Simulation summary

HfSiO4 (space group I41/amd, tetragonal), complex formed by a Si-on-Hf antisite defect and Ti replacing Hf (Si_{Hf}–Ti_{Hf})
functional: HSE06
remark: the host may rearrange around Si_Hf–Ti_Hf(+2); shallow levels aren't counted
maximum stable defect charge q: 2 e

bixbyite Y2O3, complex formed by Si replacing Y and an Y vacancy defect (Si_{Y}–Vac_{Y})
functional: HSE06
remark: Si_Y–v_Y(+2) can rearrange into a lower defect; the host may rearrange around Si_Y–v_Y(+2); a lower state of Si_Y–v_Y(+2) may be missing; shallow levels aren't counted
maximum stable defect charge q: 2 e

beta-Ga2O3 (space group C2/m), N on O's site next to Si on Ga's site
functional: HSE06
remark: the host may rearrange around N_O–Si_Ga(+6); N_O–Si_Ga(+6) may not be converged; shallow levels aren't counted
maximum stable defect charge q: 6 e

monoclinic HfO2 (space group P21/c), Sn on Hf's site
functional: HSE06
remark: shallow levels aren't counted
maximum stable defect charge q: 1 e
lowest stable q: -2 e